1. (010) GaO surface (Imm2), outermost layer a half-occupied layer of O, subsurface Ga: r²SCAN surface energy 1.34 J/m²
2. CrAuBaTe3 (P21/m): r2SCAN+rVV10 sizes of spin moments (with spin-orbit coupling, Cr) 3.24 μB